DFT results

AgGaSiO5 (Pc, No. 7)
functional: DFT (r2SCAN)
remark: the magnetic order is undecided
total spin moment: 1.00 μB per formula unit

Zn2Co3IrS8 (R-3m, No. 166)
functional: DFT (r2SCAN)
total spin moment: 0.00 μB per formula unit

Ta3Mo2Os (P-3m1, No. 164)
functional: DFT (r2SCAN)
total spin moment: 0.00 μB per formula unit

CsLiUBr6 (P-31c, No. 163)
functional: r²SCAN+U
total spin moment: 2.00 μB per formula unit

Ca3Cd2N (P-3m1, No. 164)
functional: DFT (r2SCAN)
total spin moment: 0.00 μB per formula unit

beta-Ag2Te (P21/c)
functional: DFT (r2SCAN)
total spin moment: 0.00 μB per formula unit

Gd2Co6Ni11 (R-3m)
functional: DFT (PBE)
total spin moment: 0.12 μB per formula unit

manganese fluorotitanate (P-1, No. 2)
functional: vdW-DF2
total spin moment: 0.00 μB per formula unit

LiBaPd (P4/nmm, No. 129)
functional: DFT (r2SCAN)
total spin moment: 0.00 μB per formula unit

K16Bi7GaCl40 (Cm)
functional: HSEsol
total spin moment: 0.00 μB per formula unit

Ba4As3 (I-43d)
functional: DFT (PBEsol)
total spin moment: 0.00 μB per formula unit

TaNb3Mn2Ru6 (I4mm)
functional: DFT (r2SCAN)
remark: another spin order may be lower
total spin moment: 9.22 μB per formula unit

AgNiAlF6 (P-31c, No. 163)
functional: r²SCAN+U
total spin moment: 2.00 μB per formula unit

Cu2MoO4 (Fddd, No. 70)
functional: r²SCAN+U
total spin moment: 0.00 μB per formula unit

Ni5Pd7 (C2/m, No. 12)
functional: DFT (r2SCAN)
total spin moment: 6.82 μB per formula unit

C4H8Cl2NpO3 (C2/c)
functional: r²SCAN+rVV10
total spin moment: 0.00 μB per formula unit

Na5Ca2N (R-3m, No. 166)
functional: DFT (r2SCAN)
total spin moment: 0.00 μB per formula unit

rubidium iron molybdate (P-3m1, No. 164)
functional: DFT (LDA)
remark: other calculations of this phase find no net moment
total spin moment: 1.00 μB per formula unit

Mn2CoSi (I4/mmm)
functional: DFT (PBEsol)
remark: doubtful
total spin moment: 3.0 μB per formula unit

VCrH3 (Cmme, No. 67)
functional: DFT (r2SCAN)
total spin moment: 0.00 μB per formula unit

Mn(HCO2)2 (P2_1/c, No. 14)
functional: r²SCAN+U+rVV10
total spin moment: 0.00 μB per formula unit

LuCuSe2 (P3m1, No. 156)
functional: hybrid DFT (HSE06)
total spin moment: 0.00 μB per formula unit

RbGd2AsS2 (P6_3/mmc, No. 194)
functional: DFT (PBE)
total spin moment: 0.00 μB per formula unit

TaMoCo4Al2 (P4/mmm, No. 123)
functional: MGGAC
remark: another spin order may be lower
total spin moment: 4.98 μB per formula unit

CsRbSeO4 (P-3m1, No. 164)
functional: DFT (r2SCAN)
total spin moment: 0.00 μB per formula unit

CeCu2Si2 (I4/mmm, No. 139)
functional: DFT (r2SCAN)
total spin moment: 0.00 μB per formula unit

Co3NiF4Br4 (Cm, No. 8)
functional: HISS
remark: another spin order may be lower
total spin moment: 11.00 μB per formula unit

Cs2LiLaI6 (C2/m, No. 12)
functional: r²SCAN+rVV10
total spin moment: 0.00 μB per formula unit

SrSbF5 (Pbcm, No. 57)
functional: DFT (r2SCAN)
total spin moment: 0.00 μB per formula unit

PtTe (P4_2/mmc, No. 131)
functional: r²SCAN+rVV10
total spin moment: 0.00 μB per formula unit

CdGa4Sb4S (I-4, No. 82)
functional: DFT (r2SCAN)
total spin moment: 0.00 μB per formula unit

CsSi3As3 (Pmn2_1, No. 31)
functional: r²SCAN+rVV10
total spin moment: 0.00 μB per formula unit